{"formula": "WBaTeO5F2", "sg": "No. 14", "xc": "r2SCAN", "unit cell volume [Å³]": 610.8, "number of atoms in the cell": 40}
{"formula": "Ag3Mn3O4", "sg": "No. 166", "xc": "r2SCAN", "remark": "not the ground state", "unit cell volume (hexagonal axes) [Å³]": 494.8, "number of atoms in the cell": 30, "volume per atom [Å³]": 16.49}
{"formula": "TiSrN2", "sg": "No. 122", "xc": "PBEsol", "unit cell volume (16 atoms) [Å³]": 243.8}
{"formula": "Bi2YS4Br", "sg": "No. 12", "xc": "r2SCAN+rVV10", "unit cell volume (16 atoms) [Å³]": 398.4, "volume per atom [Å³]": 24.90}